Simulation summary

Compound & Space group & System & Method & Result \\
\hline
Au1 O4 Sb1 & Cmmm, #65 & - & r2SCAN+rVV10 shifted to the HSE06 gap & zero-frequency electronic refractive index 2.13; high-frequency dielectric constant ε$_{∞}$ 4.52; real refractive index (589 nm) 2.21; long-wavelength birefringence 0.445; optical anisotropy Δn (589 nm) 0.491; photon energy at which the direct absorption coefficient reaches 1 μm⁻¹ 3.01 eV \\
mullite-type GdMn$_{2}$O$_{5}$ & - & at 600 K & r2SCAN+U & κ$_{L}$ along a in a single 100 nm grain 2.8 W/(m·K); grain-interior phonon thermal conductivity parallel to b at 100 nm grain size 3.9 W/(m·K); lattice thermal conductivity along the c axis within a single 100 nm grain 4.6 W/(m·K) \\
intermetallic Yb$_{2}$Zn$_{17}$ & R$\bar{3}$m, #166 & - & DFT-r2SCAN & shear modulus 48.9 GPa; elastic modulus 124 GPa; Poisson's ratio 0.26; mass per unit volume 8.21 g/cm3; bulk modulus under hydrostatic loading 86.4 GPa; Ranganathan–Ostoja-Starzewski anisotropy index 0.08 \\
intermetallic VFePt$_{14}$ & P4/mmm, #123 & - & DFT-r2SCAN & DOS at E$_{F}$ with SOC 1.12 per eV per atom; cohesive energy including spin-orbit coupling 5.29 eV/atom \\
ordered CdS$_{0.2}$Te$_{0.8}$ & Cm, #8 & P dopant on a Te site (site 4 of 4), 1 in 12 & PET-MAD-S 1.6 (machine-learned potential) & substitutional energy 1.23 eV \\
Sr$_{5}$In$_{2}$P$_{6}$ (strontium indium phosphide) & Pbam, #55 & - & r2SCAN+rVV10 & average Bader charge of Sr 1.43 e; average Bader charge of In 0.69 e; average Bader charge of P -1.42 e \\
Pnma CaTiO$_{3}$(001) on F$\bar{4}$3m GaP(110) & - & - & r2SCAN+rVV10 & separation work 1.25 J/m^2; smallest cross-interface atomic separation 1.98 Å; interfacial dipole -1.84 eV \\
InAl3Sb2As2 & Amm2 & - & SevenNet-0 (machine-learned potential) & lowest ω$_{opt}$(Γ) (< 0 if imaginary) 48.58 cm^-1 \\
CsCeHgTe$_{3}$ (cesium cerium mercury telluride) & Cmcm, #63 & - & r2SCAN+rVV10 & CBM effective mass 0.38 m_0 \\
intermetallic Mg$_{3}$PdCu$_{2}$ & P4/mmm, #123 & - & DFT-r2SCAN & bare conduction-electron plasma energy E$_{p}$ 7.78 eV; minimum unscreened ħω_p over polarizations 7.27 eV; lowest volume plasmon energy E$_{p}$ 8.55 eV; plasmonic figure of merit −ε′/ε″ at 633 nm 1.1; fraction of incident sunlight absorbed by an opaque specimen 18 %; VLT (10 nm film) 33 % \\
intermetallic Rh$_{4}$Ir$_{5}$ & Immm, #71 & - & DFT-r2SCAN & ρ × λ (worst axis) 5.04 ×10⁻¹⁶ Ω m² \\
Cd1 F8 Sb2 & C2/m, #12 & - & r2SCAN+rVV10 & χ (monolayer) 2.04 eV; overall nucleus-to-nucleus thickness of the 2D sheet 3.36 Å; bulk interlayer spacing 4.91 Å; closest interlayer contact distance 2.81 Å \\